Calculated properties

When MgBe$_2$As$_2$ [P$\bar{3}$m1] is calculated with SCAN, the unit cell volume (5 atoms) is 78.90 Å³.
When ordered Ba$_{2.5}$Ca$_{0.5}$GaN$_3$ [P1] is calculated with r²SCAN, the conventional cell volume (14 atoms) is 308.7 Å³.
We ran GFN1-xTB (tight binding) on 57R-SiC [R3m] and found that its volume of the unit cell (hexagonal axes, Z = 57) is 1287 Å³.
When Zr2PdGe2 [P4/mbm] is calculated with r²SCAN, the volume of the unit cell (10 atoms) is 178.8 Å³.
We ran r2SCAN+D3(BJ) on Na$_2$PdBr$_6$ [R$\bar{3}$] and found that its volume of the unit cell (hexagonal axes, Z = 3) is 732.9 Å³.
When ordered Ba$_{0.5}$Sr$_{0.5}$NiZnSi$_2$ [C222] is calculated with PET-OMat-S (machine-learned potential), the volume of the conventional unit cell is 368.1 Å³, the number of atoms in the cell is 20 and the volume per atom is 18.41 Å³.
We ran r2SCANh on L12 Mn$_3$Ir and found that its unit cell volume (4 atoms) is 58.20 Å³.
When Ta2WB4 [Immm] is calculated with HSE06, the cell volume V is 140.7 Å³ and the number of formula units Z is 2.
When Ti$_6$NiAg$_3$Al$_2$ [I4mm] is calculated with r2SCAN+rVV10, the unit-cell volume is 379.0 Å³ and the number of atoms in the cell is 24.
When spinel LiTi2O4 [Fd-3m] is calculated with SCAN, the volume of the conventional unit cell (Z = 8) is 585.8 Å³.
We ran r2SCAN+rVV10 on Ba$_2$BiTe [C2/m] and found that its volume of the unit cell (Z = 4) is 708.6 Å³.
We ran PBEsol on BeGa$_2$Te$_4$ [I$\bar{4}$] and found that its cell volume is 389.1 Å³ and its number of formula units Z is 2.
We ran r2SCAN+rVV10 on C$_6$H$_{19}$N$_7$O$_4$ [P$\bar{1}$] and found that its conventional cell volume (Z = 2) is 635.8 Å³ and its volume per atom is 8.830 Å³.
We ran SevenNet-0 (machine-learned potential) on CaSbBr [Fmmm] and found that its cell volume is 727.1 Å³, its number of formula units Z is 8 and its volume per atom is 30.30 Å³.
We ran r²SCAN on C40 CrSi2 [P6222] and found that its unit-cell volume is 104.2 Å³ and its number of formula units Z is 3.
When TaCrB4 [P6/mmm] is calculated with r²SCAN, the cell volume V is 51.48 Å³, the number of atoms in the cell is 6 and the volume per atom is 8.580 Å³.
When TiMo$_2$ [I4/mmm] is calculated with r²SCAN, the cell volume V is 94.14 Å³ and the number of formula units Z is 2.
We ran HISS on Ba2Au3Al4As [P-4m2] and found that its cell volume (Z = 1) is 226.5 Å³.
We ran PBE on TiAgCu$_2$ [I$\bar{4}$m2] and found that its conventional cell volume (8 atoms) is 117.0 Å³.
We ran r²SCAN on LiSr$_2$AtO$_6$ [C2/m] and found that its unit-cell volume (Z = 2) is 266.8 Å³.
When NbTiSiGe3 [C2] is calculated with r²SCAN, the conventional cell volume (Z = 2) is 186.9 Å³.
When Sc$_4$Pt$_3$In [P4/mmm] is calculated with r²SCAN, the unit cell volume (8 atoms) is 149.8 Å³.
When Hf$_2$TiAlC$_4$ [Pmmm] is calculated with PBEsol, the unit cell volume (8 atoms) is 89.58 Å³.
When Li2TaNbSe6 [R-3] is calculated with PBEsol, the unit cell volume (hexagonal axes) is 629.9 Å³ and the number of atoms in the cell is 30.